{"formula": "CaAl2O4", "sg": "P21/c", "case": "Mg on Al's site, site 4e at 0.3 0.1 0.89, in the growth that favours it most", "xc": "r²SCAN with HSE06 band edges", "E_f(q = +1, EF = E_VBM) [eV]": 1.64, "E_f(q = 0, EF = E_VBM) [eV]": 2.56, "E_f(q = -1, EF = E_VBM) [eV]": 4.14}
{"formula": "MgSc2Ir", "case": "(110) film, about 9 Å thick (on the ordered crystal's own axes), with Ru for the outermost Ir", "xc": "DFT-PBEsol", "remark": "doubtful", "average DOS within approximately ±0.2 eV of the Fermi level [states/eV per atom]": 0.879}
{"formula": "Co2TiY", "sg": "P4/mmm", "xc": "r²SCAN with spin–orbit coupling", "m_orb(Co) for M ∥ c [Bohr magnetons]": 0.043, "m_orb(Co) for M ∥ a [Bohr magnetons]": 0.049}
{"formula": "AuCs2As", "sg": "Cmcm", "xc": "DFT-PBEsol", "directionally averaged hole effective mass (harmonic mean) [m_0]": 0.803, "VRH shear modulus G [GPa]": 6.07, "isotropic Young's modulus in the Voigt–Reuss–Hill (VRH) scheme [GPa]": 16.34, "Poisson's ratio (Hill)": 0.346, "isotropic aggregate VP [km s⁻¹]": 2.014}